Ti4CuZn5 in P4/mmm / r2SCAN meta-GGA / electronic density of states at the Fermi level N(EF) 0.43 per eV per atom
Fe4Co8AlSi3 in R-3m / r2SCAN meta-GGA / electronic density of states at the Fermi level N(EF) 0.15 per eV per atom
Ba3Zn3Al in Cmcm / r2SCAN meta-GGA / electronic density of states at the Fermi level N(EF) 0.51 per eV per atom
Sr2Pd3Ge in R-3m / r2SCAN meta-GGA / electronic density of states at the Fermi level N(EF) 0.43 per eV per atom
Rb3Ce3MgSe8 in R-3m / r2SCAN+rVV10 / electronic density of states at the Fermi level N(EF) 0.94 per eV per atom
Na3Zn4F12 in Im-3 / r2SCAN meta-GGA / electronic density of states at the Fermi level N(EF) 0.26 per eV per atom
DyFe6Ge6 in Cmcm / r2SCAN meta-GGA / electronic density of states at the Fermi level N(EF) 0.35 per eV per atom
SrY3V4O16 in P-4m2 / r2SCAN meta-GGA / electronic density of states at the Fermi level N(EF) 0.33 per eV per atom
Sc12Cu6Ga in Im-3 / r2SCAN meta-GGA / electronic density of states at the Fermi level N(EF) 0.48 per eV per atom
ordered ScHf0.25Zr0.75 in Pmn2_1 / r2SCAN meta-GGA / electronic density of states at the Fermi level N(EF) 1.22 per eV per atom
SrLaMn2O6 in Imm2 / r2SCAN+U / electronic density of states at the Fermi level N(EF) 0.11 per eV per atom
FePt2Cu in P4/mmm / r2SCAN meta-GGA / electronic density of states at the Fermi level N(EF) 0.52 per eV per atom
Ba2ZnGe3 in Fmmm / r2SCAN meta-GGA / electronic density of states at the Fermi level N(EF) 0.47 per eV per atom
LaYRh2Ge4 in Immm / r2SCAN meta-GGA / electronic density of states at the Fermi level N(EF) 0.32 per eV per atom
Ni3ZnSi5 in C2/c / r2SCAN meta-GGA / electronic density of states at the Fermi level N(EF) 0.22 per eV per atom
Mg2Zn2Ga in Immm / r2SCAN meta-GGA / electronic density of states at the Fermi level N(EF) 0.24 per eV per atom
Pd5AuIn6 in Cmmm / r2SCAN meta-GGA / electronic density of states at the Fermi level N(EF) 0.31 per eV per atom
La6MgGa2 in Immm / r2SCAN meta-GGA / electronic density of states at the Fermi level N(EF) 1.10 per eV per atom
CuAl in P-6m2 / r2SCAN meta-GGA / electronic density of states at the Fermi level N(EF) 0.21 per eV per atom
TaNb6W in Amm2 / r2SCAN meta-GGA / electronic density of states at the Fermi level N(EF) 1.16 per eV per atom
Y6AsP2S3 in C2/m / r2SCAN meta-GGA / electronic density of states at the Fermi level N(EF) 0.32 per eV per atom
Ag2Au5Al in Pbam / r2SCAN meta-GGA / electronic density of states at the Fermi level N(EF) 0.28 per eV per atom
IrPdSn2 in Pmc2_1 / r2SCAN meta-GGA / electronic density of states at the Fermi level N(EF) 0.26 per eV per atom
Ni2RhTe3 in P2_1/m / r2SCAN+rVV10 / electronic density of states at the Fermi level N(EF) 0.69 per eV per atom